Calculated properties

* Ca6IrSb2 in P-62m: r2SCAN+rVV10 net magnetic moment μ 0.00 μ_B/atom
* CaCo3B2 in P6/mmm, no. 191: r²SCAN Re ε_r at 633 nm wavelength 0.98, imaginary part of the dielectric constant at a wavelength of 633 nm 15